α-carbon monoxide [P2<sub>1</sub>3], -2.4% uniaxial strain along [001] by HSE06+D3 -> median ħω of optical transitions 12.60 eV, elastic strain energy 0.251 meV/atom, uniaxial stress (tension positive) 0.021 GPa
high-pressure clinoenstatite (MgSiO3) [C2/c], -1% biaxial strain in the (100) plane by revTPSS -> median ħω of optical transitions 12.79 eV
AlGeS<sub>3</sub> [P-31m] by rev-vdW-DF2 -> median ħω of optical transitions 5.320 eV
AgSnTlS3 [Cmcm], -1.6% biaxial strain in the (001) plane by PBEsol -> median ħω of optical transitions 2.545 eV, elastic strain energy 2.090 meV/atom, average in-plane stress (tensile positive) -0.811 GPa
lithium niobate-type zinc metagermanate by HSE06 -> median ħω of optical transitions 11.84 eV